Simulation summary

Calculations on AsCdPSi (I212121) with r2SCAN yield a refractive index for polarisation parallel to the a-axis of 3.234, an index of refraction for b-polarized light of 3.244 and a n (E ∥ c) of 3.209.

Calculations on Co2La6Ni (P-31m) with r²SCAN+rVV10 yield a volume of 30.7 Å3/atom.